Computed values

With r2SCAN, we obtain for Sr₂Pt₃GeSi₄ [P4̄m2] a plasma frequency of 4.74 eV, a rms Fermi velocity of 6.51 ×10⁵ m/s, a resistivity times mean free path of 15.4 ×10⁻¹⁶ Ω m², a lowest plasma frequency of 2.20 eV, a highest plasma frequency of 5.59 eV and a resistivity times mean free path along best axis of 11.4 ×10⁻¹⁶ Ω m².

Calculations on Ta₃MoMn₈ intermetallic [P3m1] with r2SCAN yield a plasma frequency of 1.52 eV, a rms Fermi velocity of 1.36 ×10⁵ m/s, a resistivity times mean free path of 31.6 ×10⁻¹⁶ Ω m², a lowest plasma frequency of 1.37 eV, a highest plasma frequency of 1.76 eV and a resistivity times mean free path along best axis of 24.3 ×10⁻¹⁶ Ω m².